At the r²SCAN+rVV10 level, 1T-niobium ditelluride shows a volume of the conventional unit cell of 81.60 Å³ and a number of atoms in the cell of 3.
According to revTPSS, cubic Tb3Fe5O12 (terbium iron garnet) in Ia-3d, #230 has a cell volume (160 atoms) of 1891 Å³.
At the DFT-PBE level, hexagonal Cr3CsS3 in P6_3/m, #176 shows a cell volume of 307.2 Å³, a number of formula units Z of 2 and a volume per atom of 21.94 Å³.
At the DFT-r2SCAN level, double perovskite CoIrLa2O6 shows a volume of the conventional unit cell of 249.0 Å³ and a number of atoms in the cell of 20.